Task: estimate the r2SCAN+SOC result for ordered Sn0.5Ge0.5PO4 (C2/m, monoclinic).
Answer: spin-orbit-induced spin splitting in the valence band 0.00 meV, coefficient α of the SOC-induced valence-band spin splitting 0.00 eV Å, spin splitting of the conduction band 0.00 meV and SOC-induced spin-splitting parameter α (conduction band) 0.00 eV Å

Q: What does r2SCAN+SOC give for C8H5CrNO3 (P2_1/c, monoclinic)?
A: The spin-orbit-induced spin splitting in the valence band is 0.00 meV, the coefficient α of the SOC-induced valence-band spin splitting is 0.00 eV Å, the spin splitting of the conduction band is 0.00 meV and the SOC-induced spin-splitting parameter α (conduction band) is 0.00 eV Å.

Task: estimate the r2SCAN+SOC result for Tl3Mg2SnCl9 (P-3m1).
Answer: spin-orbit-induced spin splitting in the valence band 0.00 meV, coefficient α of the SOC-induced valence-band spin splitting 0.00 eV Å, spin splitting of the conduction band 0.00 meV and SOC-induced spin-splitting parameter α (conduction band) 0.00 eV Å

Q: What does r2SCAN+SOC give for KZrSnF7 (Pmna, orthorhombic)?
A: The spin-orbit-induced spin splitting in the valence band is 0.00 meV, the coefficient α of the SOC-induced valence-band spin splitting is 0.00 eV Å, the spin splitting of the conduction band is 0.00 meV and the SOC-induced spin-splitting parameter α (conduction band) is 0.00 eV Å.

Task: estimate the r2SCAN+SOC result for ordered Rb0.5K1.5CrO4 (P-3m1, trigonal).
Answer: spin-orbit-induced spin splitting in the valence band 0.00 meV, coefficient α of the SOC-induced valence-band spin splitting 0.00 eV Å, spin splitting of the conduction band 0.00 meV and SOC-induced spin-splitting parameter α (conduction band) 0.00 eV Å

Q: What does r2SCAN+SOC give for YAg2F5 (Pnma, orthorhombic)?
A: The spin-orbit-induced spin splitting in the valence band is 0.00 meV, the coefficient α of the SOC-induced valence-band spin splitting is 0.00 eV Å, the spin splitting of the conduction band is 0.00 meV and the SOC-induced spin-splitting parameter α (conduction band) is 0.00 eV Å.

Task: estimate the r2SCAN+SOC result for Bi2O3 (P-3m1).
Answer: spin-orbit-induced spin splitting in the valence band 0.00 meV, coefficient α of the SOC-induced valence-band spin splitting 0.00 eV Å, spin splitting of the conduction band 0.00 meV and SOC-induced spin-splitting parameter α (conduction band) 0.00 eV Å

Task: estimate the r2SCAN+SOC result for S (elemental sulfur) (C2, monoclinic).
Answer: spin-orbit-induced spin splitting in the valence band 0.00 meV and spin splitting of the conduction band 0.00 meV

Task: estimate the r2SCAN+SOC result for TlMgSbCl6 (P312, trigonal).
Answer: spin-orbit-induced spin splitting in the valence band 0.00 meV, coefficient α of the SOC-induced valence-band spin splitting 0.06 eV Å and spin splitting of the conduction band 260 meV

Task: estimate the r2SCAN+SOC result for Ag2CdSiSeS3 (Cm, monoclinic).
Answer: spin-orbit-induced spin splitting in the valence band 21 meV, spin splitting of the conduction band 1 meV and SOC-induced spin-splitting parameter α (conduction band) 0.12 eV Å

Task: estimate the r2SCAN+SOC result for Na3RhCl6 (trisodium hexachlororhodate) (P-31c, trigonal).
Answer: spin-orbit-induced spin splitting in the valence band 0.00 meV, coefficient α of the SOC-induced valence-band spin splitting 0.00 eV Å, spin splitting of the conduction band 0.00 meV and SOC-induced spin-splitting parameter α (conduction band) 0.00 eV Å

Q: What does r2SCAN+SOC give for SrY2PdO5 (P4/mbm, tetragonal)?
A: The spin-orbit-induced spin splitting in the valence band is 0.00 meV, the coefficient α of the SOC-induced valence-band spin splitting is 0.00 eV Å, the spin splitting of the conduction band is 0.00 meV and the SOC-induced spin-splitting parameter α (conduction band) is 0.00 eV Å.

Q: What does r2SCAN+SOC give for TlNbO4 (P2/c, monoclinic)?
A: The spin-orbit-induced spin splitting in the valence band is 0.00 meV, the coefficient α of the SOC-induced valence-band spin splitting is 0.00 eV Å, the spin splitting of the conduction band is 0.00 meV and the SOC-induced spin-splitting parameter α (conduction band) is 0.00 eV Å.

Task: estimate the r2SCAN+SOC result for C5H6O4S3 (C2/c, monoclinic).
Answer: spin-orbit-induced spin splitting in the valence band 0.00 meV, coefficient α of the SOC-induced valence-band spin splitting 0.00 eV Å, spin splitting of the conduction band 0.00 meV and SOC-induced spin-splitting parameter α (conduction band) 0.00 eV Å

Q: What does r2SCAN+SOC give for orthorhombic gallium sesquiselenide?
A: The spin-orbit-induced spin splitting in the valence band is 0.00 meV, the spin splitting of the conduction band is 0.00 meV and the SOC-induced spin-splitting parameter α (conduction band) is 0.06 eV Å.

Q: What does r2SCAN+SOC give for Li3TaO4 (trilithium tantalate) (P2/c, monoclinic)?
A: The spin-orbit-induced spin splitting in the valence band is 0.00 meV, the coefficient α of the SOC-induced valence-band spin splitting is 0.00 eV Å, the spin splitting of the conduction band is 0.00 meV and the SOC-induced spin-splitting parameter α (conduction band) is 0.00 eV Å.

Q: What does r2SCAN+SOC give for Sc2WO6 (P4_2/mnm, tetragonal)?
A: The spin-orbit-induced spin splitting in the valence band is 0.00 meV, the coefficient α of the SOC-induced valence-band spin splitting is 0.00 eV Å, the spin splitting of the conduction band is 0.00 meV and the SOC-induced spin-splitting parameter α (conduction band) is 0.00 eV Å.

Task: estimate the r2SCAN+SOC result for C26H32Cl4N4O2Pt (P-1, triclinic).
Answer: spin-orbit-induced spin splitting in the valence band 0.00 meV, coefficient α of the SOC-induced valence-band spin splitting 0.00 eV Å, spin splitting of the conduction band 0.00 meV and SOC-induced spin-splitting parameter α (conduction band) 0.00 eV Å

Task: estimate the r2SCAN+SOC result for C8H10Br3Cu2NO2 (P-1, triclinic).
Answer: spin-orbit-induced spin splitting in the valence band 0.00 meV, coefficient α of the SOC-induced valence-band spin splitting 0.00 eV Å, spin splitting of the conduction band 0.00 meV and SOC-induced spin-splitting parameter α (conduction band) 0.00 eV Å

Task: estimate the r2SCAN+SOC result for BaHgSnS4 (Pnn2).
Answer: spin-orbit-induced spin splitting in the valence band 0.00 meV and spin splitting of the conduction band 0.00 meV

Q: What does r2SCAN+SOC give for C2H2CdIN3S (Pbcn)?
A: The spin-orbit-induced spin splitting in the valence band is 0.00 meV, the coefficient α of the SOC-induced valence-band spin splitting is 0.00 eV Å, the spin splitting of the conduction band is 0.00 meV and the SOC-induced spin-splitting parameter α (conduction band) is 0.00 eV Å.

Task: estimate the r2SCAN+SOC result for Ca3As2P (P-62m, hexagonal).
Answer: spin-orbit-induced spin splitting in the valence band 0.00 meV and spin splitting of the conduction band 0.00 meV

Q: What does r2SCAN+SOC give for Rb3Tl2Br9 (P-3m1)?
A: The spin-orbit-induced spin splitting in the valence band is 0.00 meV, the coefficient α of the SOC-induced valence-band spin splitting is 0.00 eV Å, the spin splitting of the conduction band is 0.00 meV and the SOC-induced spin-splitting parameter α (conduction band) is 0.00 eV Å.

Q: What does r2SCAN+SOC give for ZnRhF5 (C2/c, monoclinic)?
A: The spin-orbit-induced spin splitting in the valence band is 0.00 meV, the coefficient α of the SOC-induced valence-band spin splitting is 0.00 eV Å, the spin splitting of the conduction band is 0.00 meV and the SOC-induced spin-splitting parameter α (conduction band) is 0.00 eV Å.

Q: What does r2SCAN+SOC give for Rb2PbSnBr6 (P2_1/c, monoclinic)?
A: The spin-orbit-induced spin splitting in the valence band is 0.00 meV, the coefficient α of the SOC-induced valence-band spin splitting is 0.00 eV Å, the spin splitting of the conduction band is 0.00 meV and the SOC-induced spin-splitting parameter α (conduction band) is 0.00 eV Å.

Task: estimate the r2SCAN+SOC result for KScSeS (R3m, rhombohedral).
Answer: spin-orbit-induced spin splitting in the valence band 0.00 meV and spin splitting of the conduction band 0.00 meV

Q: What does r2SCAN+SOC give for Rh2Sn3S3 (R-3, rhombohedral)?
A: The spin-orbit-induced spin splitting in the valence band is 0.00 meV, the coefficient α of the SOC-induced valence-band spin splitting is 0.00 eV Å, the spin splitting of the conduction band is 0.00 meV and the SOC-induced spin-splitting parameter α (conduction band) is 0.00 eV Å.

Task: estimate the r2SCAN+SOC result for RbCO (I4/mmm, tetragonal).
Answer: spin-orbit-induced spin splitting in the valence band 0.00 meV, coefficient α of the SOC-induced valence-band spin splitting 0.00 eV Å, spin splitting of the conduction band 0.00 meV and SOC-induced spin-splitting parameter α (conduction band) 0.00 eV Å

Task: estimate the r2SCAN+SOC result for Rb3InO3 (C2/m).
Answer: spin-orbit-induced spin splitting in the valence band 0.00 meV, coefficient α of the SOC-induced valence-band spin splitting 0.00 eV Å, spin splitting of the conduction band 0.00 meV and SOC-induced spin-splitting parameter α (conduction band) 0.00 eV Å

Q: What does r2SCAN+SOC give for RbLa2CuSe3S (Cmcm, orthorhombic)?
A: The spin-orbit-induced spin splitting in the valence band is 0.00 meV, the coefficient α of the SOC-induced valence-band spin splitting is 0.00 eV Å, the spin splitting of the conduction band is 0.00 meV and the SOC-induced spin-splitting parameter α (conduction band) is 0.00 eV Å.

Task: estimate the r2SCAN+SOC result for ordered Mg0.2Cd0.8S (I-4, tetragonal).
Answer: spin-orbit-induced spin splitting in the valence band 0.00 meV and spin splitting of the conduction band 0.00 meV

Q: What does r2SCAN+SOC give for Ba4ZrO6 (R-3c, rhombohedral)?
A: The spin-orbit-induced spin splitting in the valence band is 0.00 meV, the coefficient α of the SOC-induced valence-band spin splitting is 0.00 eV Å, the spin splitting of the conduction band is 0.00 meV and the SOC-induced spin-splitting parameter α (conduction band) is 0.00 eV Å.